Calculated properties

formula, space group, theory, result
orthorhombic RuGe2 (ruthenium germanide), Cmce, r2SCAN meta-GGA, conventional cell volume (24 atoms) 387.9 Å³
rhombohedral AlGeTe, R-3m, r²SCAN+rVV10, "unit cell volume (hexagonal axes, 18 atoms) 506.0 Å³; volume per atom 28.11 Å³"
GaAlBAs3, C2221, r2SCAN meta-GGA, conventional cell volume (24 atoms) 465.0 Å³
YAgOTe, P4/nmm, r2SCAN meta-GGA, cell volume V (8 atoms) 163.4 Å³
Ba2Ag7Zn, P-4m2, r2SCAN meta-GGA, volume of the conventional unit cell 247.2 Å³; number of formula units Z 1; volume per atom 24.72 Å³
SnSi2O6, C222, MACE-MPA-0 (machine-learned potential), unit-cell volume (18 atoms) 296.8 Å³
trigonal MnNbP2 (manganese niobium phosphide), P-3m1, PET-OMat-S (machine-learned potential), unit cell volume 58.90 Å³; number of atoms in the cell 4; volume per atom 14.73 Å³
monoclinic Ti4NbTe8 (titanium niobium telluride), C2/m, r2SCAN meta-GGA, unit cell volume (26 atoms) 693.4 Å³; volume per atom 26.67 Å³
triclinic Cs3MoO3 (cesium molybdenum oxide), P-1, r2SCAN meta-GGA, cell volume (14 atoms) 368.6 Å³
CsCl-type TlBr, -, rVV10, cell volume (2 atoms) 64.08 Å³
cubic Sn, Pm-3m, DFT (PBEsol), cell volume (1 atom) 28.03 Å³
hexagonal InLaGa intermetallic, P-62m, BEEF-vdW, unit cell volume 239.3 Å³; number of formula units Z 3
hexagonal Al3C2Si, P63/mmc, DFT (PBEsol), cell volume V (Z = 2) 140.8 Å³; volume per atom 11.73 Å³
Na2Te, Fm-3m, r2SCAN meta-GGA, unit cell volume (Z = 4) 385.7 Å³; volume per atom 32.14 Å³
trigonal IrCu2Al3 intermetallic, P-3m1, PET-MAD-S 1.6 (machine-learned potential), unit-cell volume (Z = 1) 78.56 Å³
monoclinic BaTbAgS3 (barium terbium silver sulfide), C2/m, r2SCAN meta-GGA, unit cell volume 597.6 Å³; number of atoms in the cell 24
Mg4MnO5, C2/m, r²SCAN+U, unit cell volume (20 atoms) 193.4 Å³; volume per atom 9.670 Å³
cubic MgTiPd2 intermetallic, Fm-3m, HSE06 hybrid DFT, unit-cell volume 250.1 Å³; number of formula units Z 4
orthorhombic SrMg2AsP, Cmmm, r2SCAN meta-GGA, unit cell volume (20 atoms) 470.7 Å³
spinel GeFe2O4, -, MACE-MPA-0 (machine-learned potential), unit cell volume 630.6 Å³; number of formula units Z 8; volume per atom 11.26 Å³
WSTe, P-3m1, SevenNet-0+D3(BJ) (machine-learned potential), volume of the conventional unit cell (6 atoms) 121.6 Å³
monoclinic Cu7Zn intermetallic, P2/m, DFT (PBEsol), unit-cell volume (Z = 1) 92.41 Å³; volume per atom 11.55 Å³
Hf2SnC MAX phase, -, "r²SCAN, at 300 K with vibrations", volume of the conventional unit cell 139.7 Å³; number of formula units Z 2; volume per atom 17.46 Å³
trigonal Sb2S3, P-3m1, rev-vdW-DF2, unit cell volume 124.6 Å³; number of formula units Z 1
CaAl2Ge2, I4/mmm, r2SCAN meta-GGA, unit cell volume (10 atoms) 208.8 Å³
trigonal HgPt2Te3 (mercury platinum telluride), P-3m1, r²SCAN+rVV10, unit-cell volume (12 atoms) 295.6 Å³; volume per atom 24.63 Å³
Pt2Ni2Ge3Si, Pm, PET-OMat-S (machine-learned potential), unit cell volume 119.8 Å³; number of formula units Z 1
hexagonal Zr3Pd2PtIn3 intermetallic, P-62m, HISS, unit cell volume 174.1 Å³; number of atoms in the cell 9
rhombohedral CsNbO3 (cesium niobium oxide), R3m, MACE-MPA-0 (machine-learned potential), cell volume V (hexagonal axes) 239.6 Å³; number of atoms in the cell 15; volume per atom 15.98 Å³
L10 FePd, P4/mmm, MEAM (force field), volume of the conventional unit cell 27.30 Å³; number of formula units Z 1
tetragonal HfGa2Al3 intermetallic, P-4m2, DFT (PBEsol), unit cell volume 105.4 Å³; number of formula units Z 1; volume per atom 17.56 Å³
tetragonal ordered Cd0.6Zn0.4O, I4/mmm, MACE-MPA-0 (machine-learned potential), unit-cell volume 247.6 Å³; number of atoms in the cell 20